Simulation summary

Within r2SCAN+rVV10, Sn$_{3}$Te$_{4}$ (space group R$\bar{3}$m) is found to have a Λ at κ$_{cum}$/κ$_{L}$ = 0.5 (r2SCAN phonon BTE, 300 K) of 18.4 nm. YMg11Rh (space group C2/m) was studied in r2SCAN, where its electron population outside the atomic regions per formula unit equals 3.98. The point defect As$_\text{Sb}$ in half-Heusler HfCoSb (optimal growth conditions for forming the defect) was studied in r2SCAN with HSE06 band edges, where its formation energy in the 0 charge state with the Fermi level at the valence band maximum equals 0.20 eV. Al$_{2}$Sn(BO$_{3}$)$_{2}$F$_{2}$ (space group I4$_{1}$/amd) was studied in r2SCAN, where its EFG V$_{zz}$ (B) equals 2.54 ×10²¹ V/m², its electric field gradient asymmetry η at the boron nucleus equals 0.02, its magnitude of e²qQ/h at the B site equals 2.49 MHz, its highest-frequency B NQR line equals 1.24 MHz, its EFG V$_{zz}$ (F) equals 9.46 ×10²¹ V/m² and its electric field gradient asymmetry η at the fluorine nucleus equals 0.32.